{"compound": "PtZn2Al", "space_group": "#59", "method": "DFT-r2SCAN", "ε″ (interband, 3 eV)": 16, "ε″ (interband, 5 eV)": 7.1}
{"compound": "Sc2IrGa5", "space_group": "I4/mmm", "method": "DFT-r2SCAN", "ε″ (interband, 3 eV)": 16, "ε″ (interband, 5 eV)": 9.2}
{"compound": "LaCu2AlGe", "space_group": "#129", "method": "DFT-r2SCAN", "ε″ (interband, 0.5 eV)": 65, "ε″ (interband, 0.75 eV)": 34, "ε″ (interband, 1 eV)": 22, "ε″ (interband, 1.25 eV)": 16, "ε″ (interband, 1.5 eV)": 11, "ε″ (interband, 2 eV)": 15}
{"compound": "ordered Zr0.5Ti0.5As", "space_group": "#186", "method": "DFT-r2SCAN", "ε″ (interband, 0.5 eV)": 53, "ε″ (interband, 0.75 eV)": 44, "ε″ (interband, 1 eV)": 35, "ε″ (interband, 1.25 eV)": 32, "ε″ (interband, 1.5 eV)": 25, "ε″ (interband, 2 eV)": 15}
{"compound": "Ag2BiSbTe4", "space_group": "I-4m2", "method": "r2SCAN+rVV10", "ε″ (interband, 0.5 eV)": 137, "ε″ (interband, 0.75 eV)": 63, "ε″ (interband, 1 eV)": 43, "ε″ (interband, 1.25 eV)": 39, "ε″ (interband, 1.5 eV)": 27, "ε″ (interband, 2 eV)": 28}
{"compound": "Sr6Au5Sn", "space_group": "Immm", "method": "DFT-r2SCAN", "ε″ (interband, 0.5 eV)": 45, "ε″ (interband, 0.75 eV)": 36, "ε″ (interband, 1 eV)": 37, "ε″ (interband, 1.25 eV)": 20, "ε″ (interband, 1.5 eV)": 13, "ε″ (interband, 2 eV)": 5.6}
{"compound": "MgPt2In3", "space_group": "Pmc21", "method": "DFT-r2SCAN", "ε″ (interband, 0.5 eV)": 130, "ε″ (interband, 0.75 eV)": 76, "ε″ (interband, 1 eV)": 46, "ε″ (interband, 1.25 eV)": 34, "ε″ (interband, 1.5 eV)": 26, "ε″ (interband, 2 eV)": 20}
{"compound": "Mg14ZnGa", "space_group": "#187", "method": "DFT-r2SCAN", "ε″ (interband, 3 eV)": 3.1, "ε″ (interband, 5 eV)": 0.57}
{"compound": "La2CoIrN", "space_group": "#123", "method": "DFT-r2SCAN", "ε″ (interband, 3 eV)": 11, "ε″ (interband, 5 eV)": 7.9}
{"compound": "TiW3N4", "space_group": "Pm-3m", "method": "DFT-r2SCAN", "ε″ (interband, 0.5 eV)": 217, "ε″ (interband, 0.75 eV)": 67, "ε″ (interband, 1 eV)": 35, "ε″ (interband, 1.25 eV)": 22, "ε″ (interband, 1.5 eV)": 16, "ε″ (interband, 2 eV)": 7.0}
{"compound": "Au6InSn", "space_group": "#123", "method": "DFT-r2SCAN", "ε″ (interband, 0.5 eV)": 117, "ε″ (interband, 0.75 eV)": 68, "ε″ (interband, 1 eV)": 34, "ε″ (interband, 1.25 eV)": 23, "ε″ (interband, 1.5 eV)": 20, "ε″ (interband, 2 eV)": 9.2}
{"compound": "Pd8Au", "space_group": "I4/mmm", "method": "DFT-r2SCAN", "ε″ (interband, 0.5 eV)": 68, "ε″ (interband, 0.75 eV)": 51, "ε″ (interband, 1 eV)": 41, "ε″ (interband, 1.25 eV)": 33, "ε″ (interband, 1.5 eV)": 27, "ε″ (interband, 2 eV)": 18}